Simulation summary

compound	space group	functional	result
La6IrO12	R-3, #148	r2SCAN	bulk modulus B 130 GPa
Ce2AcCuN4	Cmcm, #63	HSE06	calculated band gap 1.80 eV
Ga4Se3S	Cm, #8	rev-vdW-DF2	mh* (harmonic average over directions) 0.247 m_0
Y3CuGa2Al3	P-62m, #189	BLYP	ΔHf -0.61 eV atom⁻¹